Hf₆CO [P3̄1c, no. 163] / r²SCAN / zz component of the O electric-field-gradient tensor in its principal axis system: 0.10 ×10²¹ V/m² / ηQ(O): 0.00 / O NQCC (absolute value): 0.063 MHz / highest ν_NQR(O): 0.019 MHz
VCo5Pt6 [Immm] / r²SCAN / saturation magnetisation μ_0M_s: 0.72 T / P(EF): -39 %
Ti₄C₃ [C2/m, no. 12] / r²SCAN / imaginary part of the interband dielectric function at 0.5 eV: 42 / imaginary part of the interband dielectric function at 0.75 eV: 28 / imaginary part of the interband dielectric function at 1 eV: 28 / imaginary part of the interband dielectric function at 1.25 eV: 22 / imaginary part of the interband dielectric function at 1.5 eV: 18 / imaginary part of the interband dielectric function at 2 eV: 15
KNa2CuO2 [I4mm], (110) surface, ending in half a plane of Na over KCuO2 / r²SCAN / energy of the lowest unoccupied surface state below the CBM: 1.10 eV / tensile surface stress τ averaged over in-plane directions: 0.2 N/m